Calculations on ZnCu16Ca7S16 [C2, monoclinic] with r²SCAN yield a volume of the unit cell (80 atoms) of 1353 Å³.